Calculated properties

compound	space group	system	functional	result	experimental value
S	P3221	-	RS-DDH	calculated band gap Eg 3.89 eV	S (Fddd): band gap = 2.6 eV (300 K)
interface of KNbO₃ with LaAl₀.₂₅Sc₀.₇₅O₃ grown on SrTiO₃(001)	-	-	a dielectric-dependent hybrid + spin-orbit coupling	ΔEv (KNbO₃ relative to LaAl₀.₂₅Sc₀.₇₅O₃) -0.121 eV; calculated bandgap of KNbO₃ 2.98 eV; calculated bandgap of LaAl₀.₂₅Sc₀.₇₅O₃ 6.29 eV	-
ruthenium metal	P6₃/mmc	(0001) surface, Ru termination above Ru	r²SCAN	WF 5.00 eV	Ru (hcp, P63/mmc): work function = 5.4 eV (single crystal, (0001) face)
Ni₃CuGa₂	P3̄m1	-	r²SCAN	resistivity × MFP, worst axis 10.4 ×10⁻¹⁶ Ω m²	-